tetragonal Hf-Au compound Hf2Au3 [P4/nmm] by r2SCAN → E above hull 0.0 meV per atom, cohesive energy (E_coh) 5.20 eV per atom, electronic density of states at the Fermi level N(EF) 0.29 per eV per atom, unrenormalised electronic heat capacity coefficient 3.40 mJ/(mol K²), theoretical density 16.82 g cm⁻³, SOC-corrected formation energy -0.636 eV per atom
monoclinic La-Ni-Pt compound La7NiPt4 [Cm] by r2SCAN → E above hull 33 meV per atom, cohesive energy (E_coh) 5.47 eV per atom, electronic density of states at the Fermi level N(EF) 0.80 per eV per atom, unrenormalised electronic heat capacity coefficient 22.7 mJ/(mol K²), theoretical density 8.60 g cm⁻³, SOC-corrected formation energy -0.873 eV per atom